Formula	Space group	Functional	Result
Ti3Se5	P-1	hybrid DFT (HSE06)	computed minimum direct energy gap 0.48 eV
ilmenite-type LiNbO$_{3}$	-	DFT (r2SCAN)	Fröhlich α (electrons) 5.52; Fröhlich polaron coupling constant for holes 3.89; polaron binding energy E$_{p}$ (holes) 324 meV; ⟨ħω_LO⟩ 79 meV
cubic C(100) on a BaO(100) substrate, coincidence cell 2	-	r²SCAN+rVV10	minimum atom–atom distance between film and substrate 2.88 Å
C18H30O2	P-1	r²SCAN+rVV10	average volume of carbon atoms by Bader partitioning 8.8 Å³; average volume of hydrogen atoms by Bader partitioning 6.7 Å³; average volume of oxygen atoms by Bader partitioning 13.6 Å³